| formula | symmetry | theory | result |
|---|---|---|---|
| CaHfGa | P4/nmm | HSE06 | cell volume (6 atoms) 154.8 Å³ |
| ScNbSn | P4/nmm | HISS+SOC | cell volume 128.9 Å³; number of formula units Z 2; volume per atom 21.49 Å³ |
| α-Ti | P63/mmc | SevenNet-l3i5 (machine-learned potential) | cell volume 34.73 Å³; number of atoms in the cell 2; volume per atom 17.37 Å³ |
| Li2CoPt6Ga3 | I4/mmm | r2SCAN | cell volume (24 atoms) 330.2 Å³ |
| Dy3Co2Ge4 | C2/m | r2SCAN | cell volume 335.3 Å³; number of atoms in the cell 18 |
| KRbS | P63/mmc | PBEsol | cell volume (Z = 2) 181.1 Å³ |
| Ga3In2AsSb4 | Cm | r2SCAN | cell volume 598.7 Å³; number of formula units Z 2 |
| ZnSe2 | P-3m1 | PBE+D3(BJ) | cell volume (Z = 1) 58.61 Å³; volume per atom 19.54 Å³ |
| Mg24In2Te13Se13 | R3 | HSEsol | cell volume (hexagonal axes) 4619 Å³; number of formula units Z 3; volume per atom 29.61 Å³ |
| Ta2Nb2Ru5Co | C2/m | r2SCAN | cell volume 300.5 Å³; number of atoms in the cell 20; volume per atom 15.02 Å³ |
| Cs2KLaCl6 | Fm-3m | TPSS | cell volume (40 atoms) 1596 Å³; volume per atom 39.90 Å³ |
| Ni3Cu3Sn2 | Pm | PBE | cell volume (8 atoms) 109.5 Å³; volume per atom 13.68 Å³ |